## SrMg$_2$Pd (Cmcm, No. 63), (130) face
r2SCAN+rVV10 results
surface energy σ: 0.81 J/m^2

## Sc$_2$BeZn$_3$ (R$\bar{3}$m, No. 166)
DFT (PBEsol) results
logarithmic average phonon frequency ω$_{log}$: 19.3 meV
clean-limit London penetration depth: 58 nm
clean-limit coherence length: 169 nm
relative spread of the superconducting gap Δ$_k$ across the Fermi surface: 60 %
twice the first moment of the Eliashberg function α²F(ω): 278 meV²
thermodynamic critical field H$_c$ at 0 K: 26 mT

## PdCrF$_6$ (R$\bar{3}$, No. 148)
r2SCAN+U results
largest local moment: 2.28 Bohr magnetons
saturation magnetization: 0.00 T

## perovskite DyCrO$_3$
r2SCAN+U results
effective mass of electrons: 1.33 m_0

## FeAl$_2$BO$_6$ (Pmn2$_1$, No. 31)
r2SCAN+U results
shear modulus: 103 GPa
Young modulus: 261 GPa

## ordered Mg$_{0.5}$Zn$_{0.5}$Rh (Fm$\bar{3}$m, No. 225)
r2SCAN meta-GGA results
magnetic moment per atom: 0.00 μ_B/atom

## LaAl$_6$ (Pm$\bar{3}$m, No. 221)
MS2 results
remark: doubtful: the average over energy may be far from the value at the Fermi level itself, and can even change the other way
electronic density of states near the Fermi level (within about 0.2 eV): 0.819 states/eV per atom

## Nb3Sb (Pm-3n)
DFT (PBEsol) results
unit-cell parameter a: 5.237 angstrom
density: 9.261 g/cm^3
⟨d$_{NN}$⟩: 2.696 angstrom
d$_{min}$(Nb–first shell): 2.618 angstrom
maximum distance from Nb to its first-shell neighbors: 3.207 angstrom
measured: a = 5.262 Å (A15), density = 9.126 g/cm³ (β-W)

## LiSc(CN$_2$)$_2$ (P2/m, No. 10)
r2SCAN+D4 results
magnetic moment per atom: 0.00 μ_B/atom

## Sc5Cl8 (C2/m)
r2SCAN+rVV10 results
computed bandgap: 0.00 eV

## MgTiB$_4$ (P6/mmm, No. 191)
r2SCAN meta-GGA results
V/N: 9.1 Å³ per atom

## antifluorite Li$_2$Te
r2SCAN meta-GGA results
remark: without LO-TO splitting
highest optical phonon frequency at Γ: 302 cm⁻¹

## Li3AuN4 (P-3m1)
r2SCAN meta-GGA results
ΔE$_f$: -0.31 eV atom⁻¹

## CeCuGa (Pnma, No. 62)
r2SCAN meta-GGA results
ΔE$_f$: -0.47 eV atom⁻¹

## FeNiP (Pnma, No. 62)
r2SCAN meta-GGA results
density: 7.25 g/cm^3
formation energy with respect to competing phases: -11 meV per atom
cohesive energy of the solid: 4.67 eV atom⁻¹
DOS(E$_F$): 0.25 per eV per atom

## Ba2CaCl6 (P-62m)
r2SCAN+rVV10 results
density: 3.71 g/cm^3
formation energy with respect to competing phases: 15 meV per atom
cohesive energy of the solid: 4.56 eV atom⁻¹

## Heusler Co2MnSi (Fm-3m), double counting: fixed, kelvin: 600
PBEsol+DMFT at 600 K with a fixed double counting, paramagnetic results
charge gap of the paramagnetic DMFT solution: 0.0 eV
largest long-lived local moment of the paramagnet along a single axis from dynamical mean-field theory: 3.3 Bohr magnetons
largest equal-time local moment along one axis in DMFT: 3.50 Bohr magnetons
measured: Co2MnSi (full-Heusler, Fm-3m): band gap = 0 eV (metallic, no gap)

## CaCu$_5$ (P6/mmm, No. 191)
r2SCAN meta-GGA results
density: 6.72 g/cm^3
formation energy with respect to competing phases: -30 meV per atom
cohesive energy of the solid: 3.71 eV atom⁻¹
DOS(E$_F$): 0.38 per eV per atom

## NbAgCuAl (P4mm, No. 99)
SevenNet-0 (machine-learned potential) results
remark: doubtful: it relaxed to a cell whose proportions differ from the given one's by over 8%
lowest Γ-point phonon frequency excluding acoustic modes (imaginary reported as negative): 133.8 cm⁻¹

## InGaSSe (P3m1), sheet, 2 layers
PBE+D3(BJ) results
cleavage energy: 0.30 J/m^2

## SrCo$_2$As$_2$ (I4/mmm, No. 139)
HSE06 hybrid DFT results
computed bandgap: 0.00 eV

## CaPdP (P$\bar{6}$m2, No. 187), wavelength: 633, thickness: 10
r2SCAN, for the best-conducting or the mean polarisation results
ħω_p of the lowest plasmon (most conductive polarisation or polarisation average): 3.75 eV
threshold energy for interband transitions to give ε″ = 1 (most conductive or averaged polarisation): 0.64 eV

## KAg2PS4 (I-42m), gap: HSE06, wavelength: 589, thickness: 500
an independent-particle absorption spectrum (r2SCAN, shifted to HSE06's gap) results
computed offset of the absorption edge above E$_g$: 1.16 eV
variation of the optical absorption onset with polarisation: 0.10 eV
optical absorption coefficient α at 589 nm: 0.00 per μm
maximum theoretical power conversion efficiency (PCE) of a solar absorber layer 500 nm thick: 1.3 %
index of refraction n for 589 nm light: 2.42
refractive-index anisotropy at 589 nm: 0.150

## LaGaN$_2$ (I$\bar{4}$2d, No. 122)
HSE06 hybrid DFT results
computed direct gap E$_g$^dir: 3.20 eV

## Sr$_2$(NO$_3$)(OH)$_3$ (P$\bar{6}$2m, No. 189)
DFT (PBE) results
ΔE$_f$: -1.57 eV atom⁻¹

## RbScSe$_2$ (R$\bar{3}$m, No. 166)
r2SCAN+rVV10 results
wavenumber of the softest optical phonon: 80 cm⁻¹
maximum phonon frequency ω$_{max}$ at Γ (with NAC): 296 cm⁻¹
summed width of the hyperbolic frequency windows: 143 cm⁻¹

## NaBeH$_3$ (R$\bar{3}$c, No. 167)
HSE06 hybrid DFT results
computed direct gap E$_g$^dir: 4.36 eV
density: 0.98 g/cm^3
formation energy with respect to competing phases: 141 meV per atom

## Ba$_2$VO$_4$ (I4/mmm, No. 139), double counting: following, kelvin: 600
PBEsol+DMFT at 600 K results
magnetic-ion character at the poorer band edge in DMFT, set to 0 if gapless or if a wide band determines the gap: 0.0 %

## ordered Ga$_{0.5}$Al$_{0.5}$P (P3m1, No. 156)
DFT (PBEsol) results
bulk modulus: 86 GPa

## Ca$_2$HfO$_4$ (Pbam, No. 55)
r2SCAN+rVV10 results
density: 5.90 g/cm^3
formation energy with respect to competing phases: 4 meV per atom
cohesive energy of the solid: 6.80 eV atom⁻¹

## HSBr (P2$_1$, No. 4)
r2SCAN+D4 results
density: 3.04 g/cm^3

## TiP$_2$ (C2/m, No. 12)
r2SCAN meta-GGA results
density: 3.93 g/cm^3
formation energy with respect to competing phases: 178 meV per atom
DOS(E$_F$): 0.50 per eV per atom
measured: TiP2 (phase not stated): density = 4.272 g/cm³ (X-ray)